At the r²SCAN+rVV10 level, strontium bismuth arsenide (SrBiAs) (P21/m) shows a volume of the conventional unit cell of 180.7 Å³ and a number of formula units Z of 2.
At the PBEsol level, ScZr2NbC4 (Imma) shows a volume of the conventional unit cell of 386.3 Å³ and a number of formula units Z of 4.
At the LDA level, hexagonal-diamond Ge (P63/mmc) shows a volume of the conventional unit cell (4 atoms) of 89.14 Å³ and a volume per atom of 22.29 Å³.
At the PBEsol level, Pr2V2O7 (Fd-3m) shows a volume of the conventional unit cell (Z = 8) of 1034 Å³ and a volume per atom of 11.75 Å³.
At the r²SCAN level, lanthanum scandium nitride (LaSc2N3) (P-3) shows a volume of the conventional unit cell (Z = 12) of 1016 Å³.
At the LDA level, rhombohedral Sb2Se3 shows a volume of the conventional unit cell (hexagonal axes) of 383.9 Å³ and a number of formula units Z of 3.
According to PET-MAD-S 1.6 (machine-learned potential), Ag2TeS3 (Cc) has a volume of the conventional unit cell of 573.0 Å³, a number of formula units Z of 4 and a volume per atom of 23.87 Å³.
According to revPBE+D3(BJ), rutile-type ZnF2 has a volume of the conventional unit cell of 72.85 Å³ and a number of atoms in the cell of 6.
According to r²SCAN, intermetallic ScPtZn2 (Pmmn) has a volume of the conventional unit cell of 124.6 Å³, a number of formula units Z of 2 and a volume per atom of 15.58 Å³.
At the HSE06 level, cesium thallium bromide (Cs2Tl3Br5) (C2/m) shows a volume of the conventional unit cell (Z = 2) of 870.4 Å³.
At the r²SCAN level, scandium silicide (Sc7Si3) (P312) shows a volume of the conventional unit cell (Z = 8) of 1670 Å³.
According to MACE-MPA-0 (machine-learned potential), intermetallic MnFe2Co2 (Fmmm) has a volume of the conventional unit cell of 228.3 Å³ and a number of atoms in the cell of 20.
According to r²SCAN+U, Y2Cu2O5 (Pm) has a volume of the conventional unit cell of 125.2 Å³, a number of formula units Z of 1 and a volume per atom of 13.91 Å³.
At the r²SCAN level, zinc indium phosphide (Zn3InP3) (P42/nmc) shows a volume of the conventional unit cell of 1149 Å³, a number of atoms in the cell of 56 and a volume per atom of 20.52 Å³.
At the r²SCAN+rVV10 level, tiemannite (HgSe) shows a volume of the conventional unit cell (Z = 4) of 232.0 Å³.
According to r²SCAN+rVV10, ZnAg2SiO4 (Pc) has a volume of the conventional unit cell (16 atoms) of 204.6 Å³.
At the r²SCAN+rVV10 level, MnSe (P63mc) shows a volume of the conventional unit cell (Z = 2) of 98.52 Å³.
At the PBEsol level, calcium magnesium silicide (Ca5Mg3Si4) (P-43m) shows a volume of the conventional unit cell (12 atoms) of 314.0 Å³.
At the r²SCAN level, RhBe (Pm-3m) shows a volume of the conventional unit cell (2 atoms) of 21.18 Å³.
According to PBE, Pt3CoSi4 (Cmc21) has a volume of the conventional unit cell of 466.4 Å³ and a number of atoms in the cell of 32.
At the r²SCAN level, Ru2Ni3AlSi4 (Cmmm) shows a volume of the conventional unit cell of 233.4 Å³ and a number of formula units Z of 2.
At the r²SCAN level, Ba3Pt7Ag8 (P-62m) shows a volume of the conventional unit cell (Z = 1) of 372.2 Å³.
According to PBE, scandium indium aluminum nitride (Sc3InAl4N8) (R-3m) has a volume of the conventional unit cell (hexagonal axes) of 488.3 Å³ and a number of formula units Z of 3.
At the r²SCAN level, intermetallic In2AgZn (P4mm) shows a volume of the conventional unit cell of 82.71 Å³ and a number of atoms in the cell of 4.
According to BLYP, HfCo2Au (P4/mmm) has a volume of the conventional unit cell of 60.41 Å³, a number of atoms in the cell of 4 and a volume per atom of 15.10 Å³.
According to PBEsol, HfZrTa2Nb2V2C8 (R3m) has a volume of the conventional unit cell (hexagonal axes) of 516.9 Å³ and a number of formula units Z of 3.
According to r²SCAN, intermetallic CoBe3 (P4/mmm) has a volume of the conventional unit cell of 33.20 Å³, a number of formula units Z of 1 and a volume per atom of 8.300 Å³.
At the r²SCAN level, In2ZnGeN4 (Pna21) shows a volume of the conventional unit cell (32 atoms) of 426.9 Å³.
At the HISS level, Ga5PAs3Sb (R3m) shows a volume of the conventional unit cell (hexagonal axes) of 690.5 Å³ and a number of formula units Z of 3.
At the LDA level, intermetallic Zn4CuAg3 (R-3m) shows a volume of the conventional unit cell (hexagonal axes, Z = 3) of 342.8 Å³.
According to r²SCAN, Hf2YSbO8 (P1) has a volume of the conventional unit cell of 145.0 Å³ and a number of atoms in the cell of 12.
According to HSE06, Li2Si3GeAs6 (P1) has a volume of the conventional unit cell of 261.6 Å³, a number of atoms in the cell of 12 and a volume per atom of 21.80 Å³.